First-principles data

Within r²SCAN, Ti2MoAl intermetallic (Fm-3m) is found to have an energy above hull of 7 meV/atom, a cohesive energy of 5.00 eV/atom, a states at Fermi level of 0.74 per eV per atom, an unenhanced Sommerfeld coefficient of 6.92 mJ/(mol K²) and a density of 5.72 g/cm³.

MgIr4Zn2Sn (P4/mmm) was studied in r²SCAN, where its energy above hull equals 31 meV/atom, its cohesive energy equals 4.83 eV/atom, its states at Fermi level equals 0.23 per eV per atom, its unenhanced Sommerfeld coefficient equals 4.40 mJ/(mol K²), its density equals 14.81 g/cm³ and its formation energy with spin-orbit coupling equals -0.250 eV/atom.

Within PBEsol+DMFT, RuRhCo6 intermetallic (Pmm2) (-2% biaxial strain in the (001) plane) is found to have an electronic heat capacity coefficient γ of 94.16 mJ/(mol K²).

Pd6SbTe2 (I4mm) was studied in r²SCAN, where its energy above hull equals 42 meV/atom, its cohesive energy equals 3.89 eV/atom, its states at Fermi level equals 0.45 per eV per atom, its unenhanced Sommerfeld coefficient equals 9.63 mJ/(mol K²), its density equals 9.76 g/cm³ and its formation energy with spin-orbit coupling equals -0.358 eV/atom.

Within r²SCAN, amorphous Fe–Zr–Mo–B (58 at.% Fe, 11 at.% Zr, 5 at.% Mo and 26 at.% B) (remark: a learned potential made the glass) is found to have a vibrational entropy at 300 K of 2.96 k_B per atom and a zero-point energy of 51.2 meV/atom.

Within r²SCAN, Ir2InB (Imm2) is found to have an energy above hull of 83 meV/atom, a cohesive energy of 5.92 eV/atom, a states at Fermi level of 0.33 per eV per atom, an unenhanced Sommerfeld coefficient of 3.08 mJ/(mol K²), a density of 14.94 g/cm³ and a formation energy with spin-orbit coupling of -0.189 eV/atom.

ordered Mg0.75Hg0.25O (Cmmm) was studied in r²SCAN, where its vibrational entropy (50 K) equals 2.6 J/(mol K), its vibrational entropy (100 K) equals 9.8 J/(mol K), its vibrational entropy (200 K) equals 27.0 J/(mol K), its vibrational entropy (298 K) equals 42.0 J/(mol K), its vibrational entropy (600 K) equals 73.2 J/(mol K) and its vibrational entropy (1000 K) equals 97.8 J/(mol K).

yttrium iron iridium boride (Y2Fe2Ir3B4) (Fmmm) was studied in r²SCAN, where its energy above hull equals 42 meV/atom, its cohesive energy equals 6.43 eV/atom, its states at Fermi level equals 0.35 per eV per atom, its unenhanced Sommerfeld coefficient equals 9.0 mJ/(mol K²), its density equals 10.21 g/cm³ and its formation energy with spin-orbit coupling equals -0.632 eV/atom.

Ta5Cu (Cmmm) was studied in PBEsol+DMFT, where its electronic heat capacity coefficient γ equals 9.786 mJ/(mol K²).

Ag3TcI2Cl6 (C2/m) was studied in r2SCAN+rVV10, where its energy above hull equals 24 meV/atom, its cohesive energy equals 2.94 eV/atom, its states at Fermi level equals 0.36 per eV per atom, its unenhanced Sommerfeld coefficient equals 10.2 mJ/(mol K²), its density equals 4.83 g/cm³ and its formation energy with spin-orbit coupling equals -0.697 eV/atom.

When Tl2Se (phase not stated) is measured, the cohesive energy is 2.37 eV per atom (heats of formation) and the formation enthalpy is -94.1 kJ/mol, or -0.325 eV/atom (298.15 K). When Tl2Se (tetragonal, P4/n) is measured, the density is 9.05 g/cm³. Tl2Se (thallous selenide) (P-3m1) was studied in r2SCAN+rVV10, where its energy above hull equals 15 meV/atom, its cohesive energy equals 2.88 eV/atom, its states at Fermi level equals 0.03 per eV per atom, its unenhanced Sommerfeld coefficient equals 0.24 mJ/(mol K²), its density equals 8.57 g/cm³ and its formation energy with spin-orbit coupling equals -0.348 eV/atom.

Within r²SCAN, Sr2Pd3ZnSi4 (P-4m2) is found to have an energy above hull of 36 meV/atom, a cohesive energy of 4.24 eV/atom, a states at Fermi level of 0.37 per eV per atom, an unenhanced Sommerfeld coefficient of 8.8 mJ/(mol K²) and a density of 6.02 g/cm³.